Simulation summary

With r2SCAN, we obtain for a dilute Pd solute in Ni3Rh3S8 [R-3m] (remark: it replaces Ni) a solution energy E_sol at solute saturation of 0.29 eV and a solute relaxation volume of 2.5 Å³ per solute atom.
Calculations on BH4P [P212121] with r2SCAN+rVV10 yield an incompressibility of 9 GPa.
Calculations on AsKO2 [Pbcm] with r2SCAN yield a largest ωLO among the polar modes of 860 1/cm.
With r2SCAN, we obtain for Cd3S3TeZn [Pmm2] an average electron effective mass of 0.14 m₀.
With r2SCAN+rVV10, we obtain for Bi4La3Pt3 [I-43d] a 6s orbital population per Bi atom (occupied states) of 1.7, a centroid of the occupied Bi 6s PDOS (EF = 0) of -10.92 eV, a 6p orbital population per Bi atom (occupied states) of 3.4 and a centroid of the occupied Bi 6p PDOS (EF = 0) of -2.56 eV.
With r2SCAN+rVV10 with HSE06 band edges, we obtain for a BaNiF6(10-10) [R-3m]/SiO2(001) [P41212] stack a VBO (BaNiF6 − SiO2) of -1.45 eV and a CBO (BaNiF6 − SiO2) of -5.02 eV.
With r2SCAN with HSE06 band edges, we obtain for a mercury vacancy in HgMgO2 [C2/c] (remark: The perfect crystal gains by a distortion that a defect or a carrier set off in another calculation, so it is probably unstable at 0 K, and these numbers are for the undistorted form) an emission linewidth at 300 K for electron capture by the -1 charge state of 0.57 eV.
With r2SCAN+U, we obtain for HfO6V2 [Cm] an average electron effective mass of 4.40 m₀.